1. Rb3NiO3 in C2/m: r2SCAN+U convex hull distance ΔE_hull 0.0 meV per atom, crystal density 4.37 g/cm³
2. Na3Pu3SnSe8 in R-3m: r2SCAN+rVV10 net spin moment 0.98 Bohr magnetons per atom
3. Ba2Sr2Sb2S in I4/mmm: r2SCAN+rVV10 electron effective mass in the ab plane 0.23 m_0, effective electron mass in the c direction 1.1 m_0
4. D0a MoNi3(021) slab, NM calculation: r2SCAN+rVV10 WF 4.98 eV
5. Mo4AlGeC2 in P-6m2: mBEEF volume 13.0 Å3/atom
6. CrIrCoSn in F-43m: PBEsol net spin moment 1.00 Bohr magnetons per atom
7. GeSiS2Se2 in C2: PBEsol heat of formation -0.41 eV per atom
8. H4NF in P-43m: r2SCAN min. optical phonon freq. at Γ (imag. as negative) 239.4 cm^-1
9. ZnBeTe2 in I-42d: r2SCAN+rVV10 EFG tensor eigenvalue Vzz for Zn 0.68 ×10²¹ V/m², asymmetry parameter of the electric field gradient at Zn 0.00, Zn quadrupolar coupling constant CQ (absolute value) 2.02 MHz, highest Zn NQR frequency 0.605 MHz, EFG tensor eigenvalue Vzz for Be -0.023 ×10²¹ V/m², asymmetry parameter of the electric field gradient at Be 0.00
10. Pd5Cu4Ge2Sb in P3m1: PBEsol heat of formation -0.24 eV per atom
11. Ba2NbWO6 in Fm-3m, neutral Ba vacancy, Ba-rich: r2SCAN+U ΔEf 4.35 eV
12. CaGa2N2 in R-3m: r2SCAN net spin moment 0.00 Bohr magnetons per atom
13. MnVF5 in C2/c: r2SCAN+U mean onsite force constant of the manganese atoms 150 N/m, mean onsite force constant of the vanadium atoms 412 N/m, mean onsite force constant of the fluorine atoms 124 N/m
14. Sc4GeTe4 in C2/m: r2SCAN+rVV10 (remark: may be too low, without LO-TO splitting) highest phonon frequency ω_max 268 cm^-1
15. TaVGe2Si2 in C2/m: PBEsol min. optical phonon freq. at Γ (imag. as negative) 148.6 cm^-1, electron-phonon coupling strength λ 0.252, conduction-electron mean free path at room temperature 11.45 nm
16. Ti8Ru13Ge7 in P4/nmm: r2SCAN volume 13.9 Å3/atom